Computed values

Formula & Symmetry & Functional & Volume [Å³/atom] \\
\hline
TbFe3(BO3)4 & R32 & r2SCAN+U & 10.0 \\